First-principles data

| formula | symmetry | case | method | remark | result |
|---|---|---|---|---|---|
| cubic Rh2Nb | Fd-3m, No. 227 | - | SG4 | without LO-TO splitting | highest-frequency Γ mode without LO–TO splitting 360 cm^-1 |
| hexagonal ordered Nb2Si0.5Ge0.5C | P-6m2, No. 187 | - | LDA | - | calculated band-gap energy 0.00 eV |
| Ba2In4GaAl3 | P-4m2 | - | r2SCAN | - | ρλ along the worst axis 88.8 ×10⁻¹⁶ Ω m² |
| Ti2Ge | I4/mcm | - | r2SCAN | - | L* value 77; CIELAB red-green coordinate a* 2; yellowness (b*) 5; C* 5 |
| tetragonal AlPd2Ta | P4/mmm, No. 123 | -1% biaxial strain in the (001) plane | HISS+SOC | - | lowest optical phonon frequency at Γ (imaginary shown as negative) 118.5 cm^-1 |
| orthorhombic SnGe5(110) surface | Cmc21, No. 36 | 12.3 Å film, hydrogen-capped | TM | - | surface ionization potential (IP) 4.40 eV |
| rhombohedral HfZnLa2O6 | R-3, No. 148 | - | r2SCAN | - | mean Bader basin volume V_Bader of La 18.3 Å³; mean Bader basin volume V_Bader of Zn 8.5 Å³; mean Bader basin volume V_Bader of Hf 9.5 Å³; mean Bader basin volume V_Bader of O 12.9 Å³ |
| monoclinic Co3BaO6(10-1) surface | C2/m, No. 12 | top layer 3 O, then BaCo3, from the bulk band edges | r2SCAN+U | - | surface electron affinity χ 3.85 eV |